Calculated properties

| crystal | space group | theory | shortest O nearest-neighbour distance [angstrom] | longest O bond length in the first coordination shell [angstrom] |
|---|---|---|---|---|
| monoclinic C16H11BrO | #14 | HSE06+D3 | 1.213 | 1.213 |
| monoclinic BiNbO4 | #15 | hybrid DFT (HSE06) | 1.864 | 1.919 |